Calculations on Y₃Pd₂Ge₃ (Cmcm) with DFT-r2SCAN yield a unit cell volume of 653.8 Å³ and a number of formula units Z of 4. With DFT-PBEsol, we obtain for TaWSi2 (P4/mmm) a cell volume V of 64.26 Å³, a number of atoms in the cell of 4 and a volume per atom of 16.07 Å³. With DFT-r2SCAN, we obtain for CaCu5 (R32) a volume of the conventional unit cell (hexagonal axes) of 254.2 Å³ and a number of atoms in the cell of 18. With DFT-r2SCAN, we obtain for Pd6AgZn2 (Fmmm) a volume of the unit cell (36 atoms) of 531.7 Å³ and a volume per atom of 14.77 Å³.